compound	space group	theory	result
Ba2MgTeO6	Fm-3m	r2SCAN	5p orbital population per Ba atom (occupied states) 5.9; DOS-weighted average of E − E_VBM over occupied Ba 5p states -10.12 eV; 5s orbital population per Te atom (occupied states) 0.7; DOS-weighted average of E − E_VBM over occupied Te 5s states -9.10 eV; 5p orbital population per Te atom (occupied states) 1.2; DOS-weighted average of E − E_VBM over occupied Te 5p states -5.07 eV
rhombohedral potassium iodate	No. 161	r2SCAN	3p orbital population per K atom (occupied states) 6.0; DOS-weighted average of E − E_VBM over occupied K 3p states -11.76 eV; 5p orbital population per I atom (occupied states) 2.2; DOS-weighted average of E − E_VBM over occupied I 5p states -5.09 eV; 2p orbital population per O atom (occupied states) 5.0; DOS-weighted average of E − E_VBM over occupied O 2p states -2.29 eV
Hf4Bi2AsP	P-3m1	r2SCAN	5d orbital population per Hf atom (occupied states) 3.2; Hf 5d-band center vs. EF (occupied states) -2.90 eV; 6s orbital population per Bi atom (occupied states) 1.6; Bi 6s-band center vs. EF (occupied states) -11.41 eV; 6p orbital population per Bi atom (occupied states) 3.6; Bi 6p-band center vs. EF (occupied states) -3.02 eV
CsZnVP6O18	P1	r2SCAN+U	3p orbital population per P atom (occupied states) 1.0; DOS-weighted average of E − E_VBM over occupied P 3p states -6.66 eV; 2p orbital population per O atom (occupied states) 4.8; DOS-weighted average of E − E_VBM over occupied O 2p states -4.33 eV
monoclinic La5Y5Sc2	No. 12	r2SCAN	5d orbital population per La atom (occupied states) 2.6; La 5d-band center vs. EF (occupied states) -0.97 eV; 4f orbital population per La atom (occupied states) 0.1; La 4f-band center vs. EF (occupied states) -0.56 eV; 4d orbital population per Y atom (occupied states) 1.9; Y 4d-band center vs. EF (occupied states) -0.87 eV
monoclinic gold(I) fluoride	No. 11	r2SCAN+rVV10	5d orbital population per Au atom (occupied states) 9.4; Au 5d-band center vs. EF (occupied states) -3.85 eV; 2p orbital population per F atom (occupied states) 5.6; F 2p-band center vs. EF (occupied states) -4.65 eV
orthorhombic C3H6ClN3O4	No. 36	r2SCAN+rVV10	2p orbital population per N atom (occupied states) 2.3; DOS-weighted average of E − E_VBM over occupied N 2p states -7.18 eV; 3p orbital population per Cl atom (occupied states) 5.7; DOS-weighted average of E − E_VBM over occupied Cl 3p states -0.25 eV
hexagonal CaMg2Ga6	No. 191	r2SCAN	4s orbital population per Ga atom (occupied states) 1.2; Ga 4s-band center vs. EF (occupied states) -6.96 eV; 4p orbital population per Ga atom (occupied states) 2.6; Ga 4p-band center vs. EF (occupied states) -3.40 eV
monoclinic Sr2IrSn2	No. 12	r2SCAN	5d orbital population per Ir atom (occupied states) 8.4; Ir 5d-band center vs. EF (occupied states) -2.21 eV; 5s orbital population per Sn atom (occupied states) 1.6; Sn 5s-band center vs. EF (occupied states) -7.32 eV; 5p orbital population per Sn atom (occupied states) 3.3; Sn 5p-band center vs. EF (occupied states) -2.19 eV
cubic Ce3In	No. 221	r2SCAN	5p orbital population per In atom (occupied states) 2.1; In 5p-band center vs. EF (occupied states) -1.25 eV
rhombohedral Ca3Ni7C2	No. 166	r2SCAN	3d orbital population per Ni atom (occupied states) 8.8; Ni 3d-band center vs. EF (occupied states) -2.11 eV; 2p orbital population per C atom (occupied states) 3.6; C 2p-band center vs. EF (occupied states) -5.51 eV
trigonal Sr3Fe2GaO9	No. 164	r2SCAN+U	3d orbital population per Fe atom (occupied states) 5.6; Fe 3d-band center vs. EF (occupied states) -5.78 eV; 4s orbital population per Ga atom (occupied states) 0.4; Ga 4s-band center vs. EF (occupied states) -6.73 eV; 4p orbital population per Ga atom (occupied states) 0.7; Ga 4p-band center vs. EF (occupied states) -4.24 eV